Simulation summary

Calculations on Ba on K's site in K3B6O10Br (R3m) (in the growth that favours it most) with r²SCAN with HSE06 band edges yield a defect formation energy of the +1 charge state for E_F at the valence band edge of -3.34 eV, a defect formation energy of the 0 charge state for E_F at the valence band edge of 2.18 eV and a defect formation energy of the -1 charge state for E_F at the valence band edge of 8.59 eV. With r²SCAN+rVV10, we obtain for SrPaCl6 (R-3) a band gap pressure coefficient of -12.0 meV/GPa, a calculated dE_g/d ln V of 0.22 eV, a calculated dE_g^dir/d ln V of 0.22 eV, a relative change in magnetic moment per unit volumetric strain, (dM/M)/(dV/V) of 0.02 and a bulk modulus (K) of 18.3 GPa. Calculations on Pd5In2Sb (I4/mmm) with r2SCAN meta-GGA yield a hyperbolic spectral bandwidth Δ(ħω) of 0.00 eV and an avg. Im ε_inter for λ from 800 to 2500 nm of 33. With r²SCAN and r²SCAN+rVV10, we obtain for Ca(H2PO4)2·H2O (P-1) an electronic dielectric constant of 2.35, an ε_ion of 3.29, a refr. index of 1.53, an optical anisotropy Δn of 0.046, a reflectance in the transparent region below the gap of 0.044 and an α_e of 13.6 Å³ per formula unit. In the lab, Ca(H2PO4)2·H2O (P-1) shows a refractive index of 1.5292. Calculations on Li4Au2InSn (R3m) with r2SCAN meta-GGA yield a minimum plasma frequency over polarization directions of 6.16 eV, a plasma frequency anisotropy ω_p,mid/ω_p,max along the principal axes of 1, a solar absorptance α_s (flat surface) of 24 %, a visible light transmission (VLT) at 10 nm film thickness of 69 %, a plasmonic quality factor −ε_1/ε_2 at 633 nm of 3.59 and a power reflection coefficient at 633 nm of 86 %. With r²SCAN+rVV10, we obtain for a neutral Pa vacancy defect in protactinium tetrachloride (I4_1/amd) (Pa-rich chemical potentials) a defect formation energy without geometry optimisation of 10.10 eV and a net moment change of 3 μ_B. Calculations on Mg3IrIn3Ge2 (P-62m) with r2SCAN meta-GGA yield a reflectivity at 450 nm of 56 %, a reflectivity at 550 nm of 55 %, a reflectivity at 633 nm of 58 % and a reflectivity at 650 nm of 57 %. Calculations on CrNp2Cl8 (C2/m) with r²SCAN+U+rVV10 yield a m_h* (∥ layers) of 3.1 m_e, a m_dh* of 5.6 m_e, a hole effective density of states (Nv) at 300 K of 3.3e+20 per cm³, a VB1–VB2 splitting in the spin channel of the VBM of 1.23 eV and an absolute energy difference between the majority- and minority-spin VBMs of 0.36 eV. With r2SCAN meta-GGA, we obtain for Mg32Rh31InSi32 (Cm) an enthalpy of formation of -0.72 eV per atom. Calculations on NH4Zn(HPO4)(H2PO4) (P2_1/c) with r²SCAN+rVV10 yield a shortest H–O distance of 1.01 Å, a shortest N–H distance of 1.02 Å, a shortest P–O distance of 1.51 Å and a shortest Zn–O distance of 1.91 Å. With r²SCAN+rVV10, we obtain for Al0.6La0.4OxNy glass (N/(N+O) = 0.44) (remark: a learned potential made the glass; this method failed its lab check; its conductivities tend to be low) a diffuson thermal conductivity (Allen-Feldman) at 300 K of 0.798 W/m·K and a thermal diffusivity a (T = 300 K) of 0.380 mm²/s. Calculations on Ni15Al4Si (P4/mmm) with r2SCAN meta-GGA yield a G-modulus of 103 GPa, a modulus of elasticity of 266 GPa, a ν of 0.29, a mass density of 7.78 g/cm3, a bulk modulus (K) of 209 GPa and a universal elastic anisotropy (A_U) of 1.2. Calculations on NaY2OsO6 (P2_1/c) with r2SCAN meta-GGA yield a per-atom electron population of the occupied Y(4d) states of 1.2, an Y 4d-band center vs. VBM (occupied states) of -3.97 eV, a per-atom electron population of the occupied Os(5d) states of 5.2, an Os 5d-band center vs. VBM (occupied states) of -4.38 eV, a per-atom electron population of the occupied O(2p) states of 5.0 and an O 2p-band center vs. VBM (occupied states) of -3.46 eV. Calculations on La4Sb3Se (P2/c) with r²SCAN+rVV10 yield a calculated band gap in the presence of spin-orbit coupling of 0.00 eV. With r²SCAN+rVV10, we obtain for KGe2Cl5 (I4/mcm) a hole effective mass m_h* in the (001) plane of 2.6 m_e and a hole effective mass along the c axis of 3.6 m_e. With r²SCAN with HSE06 band edges, we obtain for an O vacancy defect in bismuth selenite (P2_1/c) (Wyck. 4e, frac. coords [0.06, 0.05, 0.43]) (remark: further charges may be stable) a zero-phonon energy for electron capture at a centre of charge +1 of 2.60 eV, a Franck–Condon shift for electron capture at charge +1 of 1.12 eV, an average phonon energy for electron capture in charge state +1 of 55 meV, a classical energy barrier to non-radiative electron capture by the defect in charge state +1 of 0.49 eV, a free-to-bound emission peak (radiative electron capture, initial q = +1) of 1.48 eV and a PL band width W(300 K) for electron capture by the +1 state of 0.66 eV.